C14H12S6 (space group C2/c) by HSE06 => computed Eg 3.0 eV
Ca₇Mn₆O₂₂SrTi₂ (space group P1, no. 1) by HSE06 => magnitude of the largest Mn magnetic moment within atomic spheres 3.27 μB